Simulation summary

Calculations on La2PdPtSi4 (Amm2) with r²SCAN yield an unscreened Drude plasma frequency ħω_p of 4.41 eV, a minimum Drude plasma frequency over polarization directions of 3.24 eV, a lowest plasmon energy ħω_pl of 15.37 eV, a Q<sub>LSP</sub> (−ε′/ε″) at 633 nm of 0.02, a solar absorptivity of the opaque material of 45 % and a visible light transmission (VLT) through a 10 nm film of 30 %.